DFT results

According to HSE06, a $\mathrm{Al_{Ge}}$ center in alpha-quartz GeO$_{2}$ in P3$_{1}$21, No. 152 has a (0/-) level relative to the valence band maximum of 1.56 eV and a (0/-) level's depth below the conduction band minimum of 4.04 eV.
At the r2SCAN+rVV10 with HSE06 band edges level, Sm on Ge's site in alpha-GeS (remark: further charges may be stable; 4f levels left out) shows a (+/0) level relative to the valence band maximum of 1.66 eV and a (+/0) level's depth below the conduction band minimum of 0.03 eV.
At the r2SCAN+rVV10 with HSE06 band edges level, interstitial As in BaAgAs in P63/mmc (remark: further charges may be stable) shows a (0/-) level relative to the valence band maximum of 0.01 eV and a (0/-) level's depth below the conduction band minimum of 0.68 eV.
According to r2SCAN+rVV10 with HSE06 band edges, a $\mathrm{Ho_{Mo}}$ center in MoO$_{3}$-II in P2$_{1}$/m, No. 11 (remark: 4f levels left out) has a (3+/2+) level relative to the valence band maximum of 0.68 eV, a (3+/2+) level's depth below the conduction band minimum of 2.60 eV, a (0/-) level relative to the valence band maximum of 1.99 eV, a (0/-) level's depth below the conduction band minimum of 1.30 eV, a (-/3-) level relative to the valence band maximum of 2.37 eV and a (-/3-) level's depth below the conduction band minimum of 0.91 eV.
According to r²SCAN, Nb on Zr's site next to interstitial F in monoclinic ZrO2 in P21/c (remark: Nb_Zr–F_i can rearrange into a lower defect) has a (+/0) level relative to the valence band maximum of 0.42 eV, a (0/-) level relative to the valence band maximum of 3.37 eV and a (-/2-) level relative to the valence band maximum of 3.81 eV.
According to r2SCAN with HSE06 band edges, a $\mathrm{Cu_{Sr}}$ center in Cu$_{2}$GeSe$_{4}$Sr in Ama2, No. 40 has a (0/-) level relative to the valence band maximum of 0.09 eV and a (0/-) level's depth below the conduction band minimum of 1.61 eV.
According to HSE06, a $\mathrm{Nb_{Th}}$ center in K$_{2}$S$_{2}$SeTh in C2/m, No. 12 has a (2+/+) level relative to the valence band maximum of 0.52 eV, a (2+/+) level's depth below the conduction band minimum of 3.14 eV, a (+/0) level relative to the valence band maximum of 1.84 eV, a (+/0) level's depth below the conduction band minimum of 1.83 eV, a (0/-) level relative to the valence band maximum of 2.56 eV and a (0/-) level's depth below the conduction band minimum of 1.10 eV.
According to DD-RSH-CAM, a $\mathrm{F_{O}}$ center in γ-Ca$_{3}$O$_{8}$P$_{2}$ (site 6c at 0 0 0.32) has a (+/-) level relative to the valence band maximum of 6.60 eV and a (+/-) level's depth below the conduction band minimum of 2.95 eV.
According to r2SCAN+rVV10 with HSE06 band edges, a $\mathrm{Al_{Mg}}$ center in AsBaCaMgP in Cmc2$_{1}$, No. 36 (remark: further charges may be stable) has a (+/0) level relative to the valence band maximum of 1.29 eV and a (+/0) level's depth below the conduction band minimum of 0.02 eV.
At the r2SCAN+rVV10 with HSE06 band edges level, a $\mathrm{V_{Cd}}$ center in CdCsErTe$_{3}$ in Cmcm, No. 63 (remark: 4f levels left out) shows a (-/2-) level relative to the valence band maximum of 0.77 eV and a (-/2-) level's depth below the conduction band minimum of 1.43 eV.
According to DD-RSH-CAM, Nb vacancy in Ba2InNbO6 in Fm-3m (remark: further charges may be stable) has a (3+/2+) level relative to the valence band maximum of 1.87 eV, a (3+/2+) level's depth below the conduction band minimum of 4.41 eV, a (2+/-) level relative to the valence band maximum of 2.46 eV, a (2+/-) level's depth below the conduction band minimum of 3.82 eV, a (-/5-) level relative to the valence band maximum of 2.86 eV and a (-/5-) level's depth below the conduction band minimum of 3.42 eV.
At the r²SCAN level, a nearest-neighbor $\mathrm{Al_{Hf}}$–$\mathrm{Ta_{Hf}}$ pair in HfO$_{2}$ in Pca2$_{1}$, No. 29 (remark: some electrons of Al_Hf–Ta_Hf(-3) may be the host's own; some electrons of Al_Hf–Ta_Hf(-4) may be the host's own; Al_Hf–Ta_Hf(-4) may not be converged) shows a (3-/4-) level relative to the valence band maximum of 4.53 eV.
At the HSE06 level, Ni on Hf's site in Sr7Hf(BO3)6 in R-3 (remark: further charges may be stable) shows a (0/-) level relative to the valence band maximum of 1.13 eV, a (0/-) level's depth below the conduction band minimum of 5.00 eV, a (-/2-) level relative to the valence band maximum of 1.58 eV, a (-/2-) level's depth below the conduction band minimum of 4.55 eV, a (2-/3-) level relative to the valence band maximum of 5.45 eV and a (2-/3-) level's depth below the conduction band minimum of 0.67 eV.
At the r2SCAN with HSE06 band edges level, a $\mathrm{O_{i}}$ center in O$_{6}$Sc$_{2}$Te in P4$_{2}$/mnm, No. 136 (remark: further charges may be stable) shows a (0/2-) level relative to the valence band maximum of 2.48 eV and a (0/2-) level's depth below the conduction band minimum of 1.86 eV.
At the HSE06 level, Zn on Se's site in MgZn3Se4 in P-43m shows a (2+/+) level relative to the valence band maximum of 1.65 eV, a (2+/+) level's depth below the conduction band minimum of 0.99 eV, a (+/0) level relative to the valence band maximum of 1.75 eV, a (+/0) level's depth below the conduction band minimum of 0.89 eV, a (0/-) level relative to the valence band maximum of 2.48 eV and a (0/-) level's depth below the conduction band minimum of 0.16 eV.
At the HSE06 level, interstitial Na in NaGaO2 in Pna21 shows a (+/0) level relative to the valence band maximum of 4.53 eV and a (+/0) level's depth below the conduction band minimum of 0.13 eV.
According to HSE06, a $\mathrm{Cu_{i}}$ center in non-crystalline O-Ta (28.6 at.% Ta, balance O) (mean over sites) (remark: this method failed its lab check; a learned potential made the glass; the carrier often lies away from the defect) has a (+/0) level relative to the valence band maximum of 4.46 eV, a (+/0) level's depth below the conduction band minimum of 0.42 eV, a (0/-) level relative to the valence band maximum of 4.34 eV, a (0/-) level's depth below the conduction band minimum of 0.54 eV, a (+/-) level relative to the valence band maximum of 4.40 eV and a (+/-) level's depth below the conduction band minimum of 0.48 eV.
At the DD-RSH-CAM level, C on O's site in SbP5O14 in Pnma (site 8d at 0.12 0.5 0.68) shows a (2+/+) level relative to the valence band maximum of 2.37 eV, a (2+/+) level's depth below the conduction band minimum of 5.92 eV, a (-/2-) level relative to the valence band maximum of 4.40 eV and a (-/2-) level's depth below the conduction band minimum of 3.90 eV.
At the r2SCAN with HSE06 band edges level, a $\mathrm{Co_{Ta}}$ center in O$_{4}$TaTb in C2/c, No. 15 (remark: 4f levels left out) shows a (0/-) level relative to the valence band maximum of 1.34 eV and a (0/-) level's depth below the conduction band minimum of 4.37 eV.
At the DD-RSH-CAM level, a $\mathrm{V_{P}}$ center in ordered GaAs$_{0.25}$P$_{0.75}$ in P$\bar{4}$3m, No. 215 shows a (3+/+) level relative to the valence band maximum of 0.12 eV, a (3+/+) level's depth below the conduction band minimum of 1.84 eV, a (+/-) level relative to the valence band maximum of 0.85 eV and a (+/-) level's depth below the conduction band minimum of 1.11 eV.
At the HSE06 level, N on Te's site in CuGaTeS in Cc shows a (0/-) level relative to the valence band maximum of 0.04 eV and a (0/-) level's depth below the conduction band minimum of 1.59 eV.
According to r2SCAN+rVV10 with HSE06 band edges, a $\mathrm{Sb_{Bi}}$ center in BiF$_{5}$ in I4/m, No. 87 has a (+/0) level relative to the valence band maximum of 1.39 eV and a (+/0) level's depth below the conduction band minimum of 2.72 eV.
According to HSE06, Mg on In's site in AgInS2 in Pna21 (remark: further charges may be stable) has a (+/-) level relative to the valence band maximum of 0.21 eV and a (+/-) level's depth below the conduction band minimum of 1.40 eV.
According to r2SCAN+rVV10 with HSE06 band edges, a $\mathrm{H_{i}}$ center in ordered Mg$_{0.5}$Cd$_{0.5}$Te$_{0.5}$Se$_{0.5}$ in R3m, No. 160 has a (+/-) level relative to the valence band maximum of 0.79 eV and a (+/-) level's depth below the conduction band minimum of 1.04 eV.